Simulation summary

Within DFT-r2SCAN, the (1 0 0) face of PdP3 (palladium triphosphide) (Im-3) (terminated by P over P and Pd) is found to have an electron work function of 5.60 eV.
Within DFT-r2SCAN, the SrRu3O9 (0 1 0) surface (P21/m) (terminated by SrO3 over 3 O) is found to have an electron work function of 4.65 eV.
the Ni5InP (0 0 1) surface (P4/mmm) (terminated by NiIn over 2 Ni) was studied in DFT-r2SCAN, where its electron work function equals 4.40 eV.
the Ti6MnP2 (10-10) surface (P-62m) (slab thickness = 5.9 Å) was studied in DFT-r2SCAN (remark: doubtful), where its electron work function equals 3.64 eV.
Within DFT-PBEsol, the V4SiSb2 (1 0 1) surface (I4/mcm) (slab thickness = 10.5 Å) is found to have an electron work function of 4.33 eV.
the Ti3CBi (0 1 0) surface (Cmcm) was studied in DFT-r2SCAN, where its electron work function equals 4.24 eV.
the PrCoGa (1 0 1) surface (Pnma) (terminated by Pr over Ga) was studied in DFT-r2SCAN, where its electron work function equals 2.66 eV.
Within DFT-r2SCAN, the BaAg2Sn2 (1 0 1) surface (I4/mmm) (terminated by Ba over Ag) is found to have an electron work function of 1.92 eV.
the Pt7Cu (1 1 0) surface (Fm-3m) (terminated by 4 Pt over Pt3Cu) was studied in DFT-r2SCAN, where its electron work function equals 5.13 eV.
A thin film exposing the (101) face of Sc2Sb (thickness ~7 Å, Cu replacing the outermost Sc atoms) was studied in DFT-PBEsol, where its electron work function equals 4.39 eV.
the Li2Sn5 (1 1 0) surface (P4/mbm) (terminated by 2 Sn over Li) was studied in DFT-r2SCAN, where its electron work function equals 3.95 eV.
Within DFT-r2SCAN, the BiRu2O7 (0 1 1) surface (I212121) (terminated by a half layer of O over O) is found to have an electron work function of 6.16 eV.
Within DFT-r2SCAN, the Sr2Mg17 (0001) surface (P63/mmc) (terminated by Sr2Mg6 over Mg) is found to have an electron work function of 3.54 eV.
Within DFT-r2SCAN, the MgRh2Si (3 3 1) surface (Fm-3m) is found to have an electron work function of 4.12 eV.
Within DFT-r2SCAN, the Mg2Au3Zn (1 0 0) surface (P4/mmm) (terminated by Mg2Zn over 3 Au) is found to have an electron work function of 3.35 eV.
The (0 0 1) face of Np (neptunium) (Pnma) (slab thickness = 3.5 Å) was studied in LDA+SOC, where its electron work function equals 3.51 eV.
the MnAl4 (0 0 1) surface (Cm) (terminated by 2 Al over Al, 2 Al and 2 Mn) was studied in DFT-r2SCAN, where its electron work function equals 4.11 eV.